formula; symmetry; case; method; remark; Debye temperature derived from elastic moduli [K]
cubic Zn3Mn; Pm-3m; -; DFT (PBEsol); not the ground state; 384.5
YGaN2; P-4m2; -; DFT (PBE); -; 355.4
calcite-type aluminum orthoborate; R-3c; -; DFT (PBEsol); -; 1044
rhombohedral ordered In0.5Ga0.5N; R3m; +1% axial strain in the [0001] direction; DFT (PBEsol); -; 458.2
hexagonal ordered Hf0.75Ti0.25B2; P6/mmm; -; PET-OMAD-S (machine-learned potential); -; 720.6
Al2AsP; R3m; 2 + 2 superlattice; DFT (PBEsol); -; 442.7
tetragonal yttrium tantalate; I41/amd; -; DFT (PBEsol); -; 355.0
tetragonal Mo2Nb; I4/mmm; -; DFT (PBEsol); -; 432.1